First-principles data

When SnFeAg₂S₄ [I4̄2m] is calculated with DFT (PBE) (remark: other calculations of this phase find no net moment), the net magnetic moment per f.u. is 4.00 μB.
We ran hybrid DFT (HSE06) on CuSrCl₄ [I4/mcm] (remark: another spin order may be lower) and found that its net magnetic moment per f.u. is 1.00 μB.
We ran r2SCAN+D3(BJ) on H4CuO2Cl2 [Pmna] (remark: other calculations of this phase find no net moment) and found that its net magnetic moment per f.u. is 1.00 μB.
We ran r2SCAN+rVV10 on HfSI [P4₂/mmc] and found that its net magnetic moment per f.u. is 0.00 μB.
We ran r2SCAN+rVV10 on Cd₄Te₃Se [Pmn2₁] and found that its net magnetic moment per f.u. is 0.00 μB.
When BiZrY [I4/mmm] is calculated with DFT (r2SCAN), the net magnetic moment per f.u. is 0.5 μB.
When VCrLiF₆ [P4₂nm] is calculated with r2SCAN+rVV10 (remark: the magnetic order is undecided), the net magnetic moment per f.u. is 6.00 μB.
When Hf2WTiO8 [Pm] is calculated with PW91 (remark: another spin order may be lower), the net magnetic moment per f.u. is 0.87 μB.